YNi₂Si (yttrium nickel silicide) [Pnma, No. 62], (100)-oriented surface, top layer Y, then Si by r²SCAN → electron work function 2.84 eV
CaZn₃F₈ (calcium zinc fluoride) [Cm, No. 8] by r²SCAN (remark: signs depend on the cell's orientation) → linear electrooptic coefficient r33 (electronic only) 0.03 pm/V, linear electrooptic coefficient r11 (electronic only) -0.12 pm/V, linear electrooptic coefficient r53 (electronic only) -0.04 pm/V, linear electrooptic coefficient r62 (electronic only) 0.15 pm/V, linear electrooptic coefficient r31 (electronic only) -0.04 pm/V, linear electrooptic coefficient r51 (electronic only) -0.05 pm/V
amorphous silicon potassium phosphorus oxide (K/(Si+K+P) = 0.25, P/(Si+K+P) = 0.25) by r²SCAN+rVV10 (remark: a learned potential made the glass) → Cahill-Watson-Pohl minimum thermal conductivity at T = 300 K 0.77 W/(m K), Cahill-Pohl minimum thermal conductivity at high temperature 0.83 W/(m K), longitudinal wave velocity 4.21 km s⁻¹, transverse acoustic velocity 2.52 km s⁻¹
B1 CaO by PBE0 → formation enthalpy -3.02 eV per atom [observed: formation enthalpy = -635.1 kJ/mol (cubic, 298 K)]
ZrTiAl [P63/mmc] by r²SCAN → CIE 1976 lightness 77, a* coordinate in CIELAB color space 0.00, b* 1, chroma C* 1
Pb₄SnS₅ (lead tin sulfide) [C2/m, No. 12], (110)-oriented surface, 7.8 Å film by r²SCAN → E_surf 0.35 J m⁻²
Mg6Pd2AlGa [Pmm2] by HSE06 → cell volume per atom 19.2 Å3/atom
CsAl₃Sb₂Te₂ [P4₂/mmc, No. 131], (001)-oriented surface by HSE06, as a correction to r²SCAN+rVV10 → surface IP (HSE06) 1.91 eV, electron affinity χ of the lowest-energy surface calculated with HSE06 0.22 eV
RbNa₂BO₃ [Pmmn, No. 59], substitutional praseodymium impurity at the sodium site by HSE06 (remark: further charges may be stable; 4f levels left out) → (2+/+) defect level above the top of the valence band 3.66 eV, (2+/+) defect level below the bottom of the conduction band 1.19 eV, (+/0) defect level above the top of the valence band 4.69 eV
intermetallic La₅Al₄ [C2/m, No. 12] by r²SCAN → CIE 1976 lightness 82, a* coordinate in CIELAB color space 0.00, b* 0.00, chroma C* 0.00
intermetallic La₂Ag₄Al₅ [Immm, No. 71] by r²SCAN → La 5d PDOS at EF (states/eV/La atom) 0.46, La 4f PDOS at EF (states/eV/La atom) 0.068, Ag 4d PDOS at EF (states/eV/Ag atom) 0.034, Al 3p PDOS at EF (states/eV/Al atom) 0.23
CuGa₂O(SeO₃)₃ [Pmna, No. 53] by r²SCAN → E_hull 11 meV/atom, cohesive energy Ec 4.04 eV per atom, crystallographic density Dx 4.71 g/cc
Ti₃Al(101̄0)/rhombohedral CuAlO₂(011̄2) interface by r²SCAN+rVV10 (remark: this method failed a lab check: work of separation) → work of separation (WoS) 2.10 J m⁻²
Hf₂TiO₆ (hafnium titanium oxide) [P4₂/mnm, No. 136] by r²SCAN → band-gap shift per unit pressure 17.8 meV/GPa, calculated slope of Eg versus the natural logarithm of volume -4.03 eV, calculated direct-gap volume deformation potential aV -3.57 eV, modulus of hydrostatic compression 226 GPa
AgBSe₂ [C2/m, No. 12] by r²SCAN + spin-orbit coupling → valence-band spin splitting 0.00 meV, α (VB spin splitting) 0.00 eV Å, spin-orbit-induced spin splitting in the conduction band 0.00 meV, coefficient α of the linear-in-k spin splitting in the conduction band 0.00 eV Å
intermetallic HfTaW [Imma, No. 74] by GGA-PBEsol → formation enthalpy -0.07 eV per atom
In₂SiSeS₂ [C2/m, No. 12] by r²SCAN+rVV10 → electron occupation of the 5s subshell per indium atom 1.8, DOS-weighted average of E − E_VBM over occupied In 5s states -3.37 eV, electron occupation of the 5p subshell per indium atom 1.0, electron occupation of the 3p subshell per silicon atom 2.2, electron occupation of the 4p subshell per selenium atom 4.5, DOS-weighted average of E − E_VBM over occupied Se 4p states -3.15 eV
rock-salt NbC [Fm3̄m, No. 225], +1.12% shear strain between [110] and [001] by GGA-PBEsol → E(ε) − E(0) 0.694 meV/atom, τ 1.916 GPa
TlCd(NO2)3 [R3], interstitial Tl by r²SCAN with HSE06 band edges → ZPL (h⁺ capture at q = 0) 2.51 eV, reorganisation energy λ for hole capture by a centre of charge 0 1.17 eV, average vibrational quantum for hole capture by a center of charge 0 85 meV, PL peak position for radiative hole capture by the 0 charge state 1.34 eV, full width at half maximum of the emission band at 300 K for hole capture at charge 0 0.77 eV
Rb₃V₂Cl₉ (rubidium vanadium chloride) [P6₃/mmc, No. 194] by HSE06 → calculated smallest direct gap 2.57 eV
Sr₂AgInP₂H₂ [P4̄m2, No. 115] by r²SCAN (remark: with a line 89% as strong at 773 cm⁻¹) → wavenumber of the strongest IR band 864 1/cm
HgCd₄F₁₀ (mercury cadmium fluoride) [R3̄m, No. 166] by r²SCAN shifted to the HSE06 gap → long-wavelength refractive index 1.63, ε∞ 2.65, index of refraction n for 589 nm light 1.65, zero-frequency electronic birefringence Δn(0) 0.001, birefringence value (Δn) at λ = 589 nm 0.001, νd 51
Mg₄GeSi [P4/mmm, No. 123], free carriers (electrons) by r²SCAN + spin-orbit coupling (remark: The undoped crystal's own electrons and holes change the coefficient by 10 μV/K or more up to 10¹⁹ per cm³ at 600 K and up to 10¹⁹ at 900 K, and the second set's often at heavier doping and lower temperature too. Those values hang on the gap, and on giving electrons and holes the same relaxation time. r2SCAN usually makes a gap too narrow. HSE06 gives these bands a gap of 0.39 eV) → (PF/τ)_max (300 K, abs(S) ≥ 100 μV/K) 3.4 ×10¹⁰ W/(m K² s), (PF/τ)_max (600 K, abs(S) ≥ 100 μV/K) 21 ×10¹⁰ W/(m K² s)
Mg3SbN [P63/mmc] by r²SCAN → shear modulus 53 GPa, elastic modulus 128 GPa
GdSc₁₅O₂₄ (gadolinium scandium oxide) [C2, No. 5] by r²SCAN → bulk modulus B0 178 GPa
perovskite-type Mn₄C [Pm3̄m, No. 221], +1.2% uniaxial strain along [001] by GGA-PBEsol (remark: doubtful) → density of states N(E) averaged over approximately EF ± 0.2 eV 0.800 states/eV per atom, spin polarization ratio near the Fermi energy 46.11 %, largest on-site spin moment 3.153 μB, magnetocrystalline anisotropy K per atom (K > 0 for an easy axis) -0.006 meV/atom, volumetric magnetocrystalline anisotropy Kmc (positive for easy axis, negative for easy plane) -0.089 MJ/m³, orbital magnetic moment μL of the most magnetic species 0.020 μB
La6CoNi2 [P21/c] by r²SCAN → average Bader volume of La 30.3 Å³, average Bader volume of Co 23.0 Å³, average Bader volume of Ni 27.6 Å³
Cr2AlB [P63/mmc] by HSE06 → wavenumber of the lowest-lying optical phonon at the Brillouin zone centre (negative if imaginary) 140.3 1/cm
intermetallic MgAg₂ [C2/c, No. 15] by N12 → cell volume per atom 17.5 Å3/atom
MgZn3S4 [Cm], Ga substituting for Zn (site 1 of 3), 1 in 12 by LDA (remark: doubtful: it includes the strain energy of another functional's geometry) → energy of substitution 1.54 eV
cubic Y2O3 [Ia-3], Al on Y's site next to Al on Y's site by HSE06 (remark: the host may rearrange around Al_Y–Al_Y(+2)) → net magnetic moment of the defect with charge +2 2 μB
LiScO₂ (lithium scandium oxide) [R3̄m, No. 166] by Boltzmann equation in r²SCAN → proportion of κL due to wave-like phonon tunnelling at 300 K (Boltzmann equation, r2SCAN) 10.00 %, κph anisotropy ratio (max/min, 300 K, r2SCAN-BTE) 1.65, lowest principal lattice thermal conductivity at 300 K from the phonon Boltzmann equation with r2SCAN force constants 3.65 W/(m K), r2SCAN Boltzmann-equation mean phonon linewidth relative to frequency at 300 K 6.90 %, mean κ_lat at T = 300 K obtained by solving the phonon Boltzmann equation with r2SCAN force constants 5.24 W/(m K), average lattice thermal conductivity at 300 K for a grain size of 20 nm (r2SCAN) 3.5 W/(m K)